First-principles data

Calculations on C16H13ClO2S (space group P-1) with r2SCAN+rVV10 yield an energy offset between the first and second valence bands of 0.03 eV.
With r2SCAN+rVV10, we obtain for CrPSe3S (space group C2/m) an electric field gradient (EFG) V_zz at chromium nuclei of -2.78 ×10²¹ V/m², a quadrupole asymmetry parameter for chromium of 0.20, a Cr quadrupolar coupling magnitude of 10.1 MHz, a frequency of the uppermost Cr NQR line of 5.07 MHz, an electric field gradient (EFG) V_zz at phosphorus nuclei of 2.25 ×10²¹ V/m² and a quadrupole asymmetry parameter for phosphorus of 0.87.
Calculations on CuGa3As2Te2 (space group P-4m2) with r2SCAN meta-GGA yield a net spin moment of 0.00 μB per atom.
With r2SCAN meta-GGA, we obtain for Ba2PbSbO6 (space group C2/m) a calculated energy gap of 0.00 eV.